First-principles data

## DyPtBi in F-43m
optB86b-vdW+U results
remark: other calculations of this phase find no net moment
magnetic moment: 4.91 μB/formula unit

## NiSi3P4 in P-43m
r2SCAN+rVV10 results
net magnetic moment per formula unit: 0.00 μB

## BiCuO2 in C2/c
r2SCAN+U+rVV10 results
magnetic moment: 0.00 μB per formula unit

## Heusler Rh2MnSn
PBE+D3 results
remark: in its own antiferromagnetic order
net magnetic moment per formula unit: 0.00 μB

## tetragonal Y4Fe3Ga16 in P4/mmm, #123
r²SCAN results
total magnetic moment per formula unit: 0.00 μB

## tetragonal Fe6PtGe in P4/mmm, #123
LDA results
remark: another spin order may be lower
net magnetic moment per formula unit: 12.86 μB

## infinite-layer NdNiO2
GGA-PBEsol results
remark: 4f moments left out
total magnetic moment: 0.00 μB per formula unit

## hexagonal Ba2AgPH2 in P63/mmc, #194
r²SCAN results
net moment per formula unit: 0.00 μB